First-principles data

[r²SCAN] intermetallic SrMg4Pt (space group Pmma): colour CIELAB (L*) = 86, colour CIELAB (a*) = -2, colour CIELAB (b*) = 2, colour CIELAB (C*) = 3
[r²SCAN+rVV10] calcium lanthanum copper germanide (Ca2LaCu2Ge2) (space group R-3m): wavelength (dip in reflectance) = 610 nm, reflectance (dip in reflectance) = 41 %
[r²SCAN] intermetallic MoFe (space group R-3m): mean Bader basin volume (Mo) = 15.3 Å³, mean Bader basin volume (Fe) = 11.7 Å³
[PBEsol] GdRhSi3 (space group I4mm): current weighted mean free path at 300 K = 6.5 nm, size of the currents spin polarisation = 0.0 %
[r²SCAN] bismuth iridium oxide (Bi4Ir6O19) (space group I23): volume = 13 Å³/atom
[r²SCAN] Ce2BiCuS5 (space group Pnma): magnetic moment = 0.2 μB/atom
[r²SCAN] Ca2Co2SiC (space group Immm): mean interband ε2 from 800 to 2500 nm = 17
[r²SCAN] TaCoRhCu (space group Pmmm): reflectance (450 nm) = 61 %, reflectance (550 nm) = 60 %, reflectance (633 nm) = 62 %, reflectance (650 nm) = 61 %
[HSE06] CaGa2Se4 (space group I422), Gd on Ca's site (remark: 4f levels left out): transition level above valence band (+1/0) = 2.60 eV, transition level below conduction band (+1/0) = 0.02 eV
[r²SCAN] intermetallic Sr2PdPtZn (space group Imm2): states at the Fermi level = 0.45 per eV per atom
[r²SCAN+rVV10] BaGeSe2 (space group Pmc21), temperature: 600 K: lattice thermal conductivity within one 100 nm grain (a) = 1.1 W/(m K), lattice thermal conductivity within one 100 nm grain (b) = 0.78 W/(m K), lattice thermal conductivity within one 100 nm grain (c) = 0.72 W/(m K)
[r²SCAN] Ag2ZrTeO6 (space group R-3): energy above hull = 2 meV/atom, cohesive energy = 4.67 eV/atom, density = 7.16 g/cm³, formation energy with spin-orbit coupling = -1.587 eV/atom
[HSE06] Ag2CdGeS3Te (space group Cm): volume = 25 Å³/atom
[r²SCAN] vanadium silver antimonide (VAgSb) (space group P4/nmm): nearest neighbours (V–V) = 2.61 Å, nearest neighbours (V–Sb) = 2.81 Å, nearest neighbours (Ag–Sb) = 2.82 Å
[r²SCAN] intermetallic RhPtCu2 (space group R-3m): formation energy = -0.1 eV/atom
[PBEsol] intermetallic Mg4Zn3Ga (space group P4/mmm): density of states within about 0.2 eV of the Fermi level = 0.329 states/eV per atom, elastic constant C11 = 53.35 GPa, elastic constant C12 = 44.31 GPa, elastic constant C13 = 61.96 GPa, elastic constant C33 = 39.54 GPa, elastic constant C44 = 34.46 GPa
[PBEsol] K2Li2PtO4 (space group C2/m), +1% uniaxial strain along [001]: lowest optical phonon at the zone centre (negative if imaginary) = 84.60 cm⁻¹
[r²SCAN+rVV10 shifted to the HSE06 gap] francium silver aluminum iodide (Fr2AgAlI6) (space group Fm-3m): direct absorption at 589 nm = 4.3 per μm, efficiency of an ideal solar cell 0.5 μm thick by direct absorption = 18.1 %
[r²SCAN+U+rVV10] sodium molybdenum bromide (NaMo6Br13) (space group P-1): energy above hull = 278 meV/atom, density = 4.92 g/cm³
[r²SCAN+rVV10] C7H5LaO7S (space group P-1): distance to the next valence band = 0.26 eV
[r²SCAN] thallium samarium tungsten oxide (TlSmW2O8) (space group C2/c), temperature: 600 K: lattice thermal conductivity (a) = 1.3 W/(m K), lattice thermal conductivity (b) = 0.91 W/(m K), lattice thermal conductivity (c) = 1.5 W/(m K)
[DD-RSH-CAM with spin-orbit coupling] GeSiS3 (space group P21/c): theoretical band gap = 3.3 eV
[r²SCAN] intermetallic YSn2 (space group Cmcm): superconducting gap = 0.052 meV, London penetration depth = 47 nm, coherence length = 2300 nm, Sommerfeld coefficient with phonon enhancement = 3.9 mJ/(K² mol of formula units), states of both spins at Fermi level = 0.39 per eV per atom, plasma energy = 5.0 eV
[r²SCAN] ordered Mg0.7Zn0.3 (space group P63mc): permittivity at 633 nm (ε1) = -30, permittivity at 633 nm (ε2) = 20
[r²SCAN] Ti3Ta2NbC6 (space group C2/m): volume = 11 Å³/atom
[HSE06] scandium lead tin oxide (Sc2PbSnO6) (space group R3), under biaxial strain of +3% in the (0001) plane: lowest optical phonon at the zone centre (negative if imaginary) = 71.48 cm⁻¹
[r²SCAN] intermetallic Rh2PdSn4 (space group R-3m): resistivity times mean free path along worst axis = 29.8 ×10⁻¹⁶ Ω m²
[r²SCAN+rVV10] C11H11N3O2S (space group P-1): hole mass (at 12° from [101]) = 1.1 m_e, hole mass (at 27° from [110]) = 12 m_e, hole mass (at 19° from [1−10]) = 12 m_e
[r²SCAN+rVV10] Ag(001) deposited on Zr-terminated 211 MAX-type Zr2SnC(0001): work of separation = 3.26 J/m², work of adhesion (at most twice the metal's surface energy) = 2.59 J/m², contact angle = 0 degrees, spacing = 2.41 Å
[HSE06] TlMnSnBr6 (space group P312): sizes of the largest moments within atomic spheres (Mn) = 4.55 μB, sizes of the largest moments within atomic spheres (Sn) = 0.24 μB
[r²SCAN with HSE06 band edges] Nb6C5/InGaP2(110) stack (remark: this method failed its lab check): electron barrier = 0.76 eV, hole barrier = 0.97 eV
[r²SCAN] intermetallic RhPdGaAl (space group P4mm): formation energy = -0.8 eV/atom